First-principles data

[the study of doping limits (r²SCAN+rVV10, against HSE06's band edges)] ZnSnCl6 (space group P312): p-type doping limit above the valence-band top = 1.97 eV, n-type doping limit below the conduction-band bottom = 0.04 eV